Task: estimate the DFT-PBEsol result for ZnPd2Zr in P63/mmc, no. 194.
Answer: elastic stiffness constant C33 256.6 GPa, elastic stiffness constant C44 39.87 GPa, Poisson's ratio (Voigt–Reuss–Hill average) 0.361, polycrystalline longitudinal sound velocity 4.913 km/s, transverse wave speed cT in a polycrystalline solid 2.289 km/s and elastic Debye temperature θD 300.9 K

Q: What does DFT-HSE06 give for NbIr3 in R-3m?
A: The elastic stiffness constant C33 is 742.7 GPa, the elastic stiffness constant C44 is 223.1 GPa, the Poisson's ratio (Voigt–Reuss–Hill average) is 0.221, the polycrystalline longitudinal sound velocity is 5.994 km/s, the transverse wave speed cT in a polycrystalline solid is 3.586 km/s and the elastic Debye temperature θD is 483.3 K.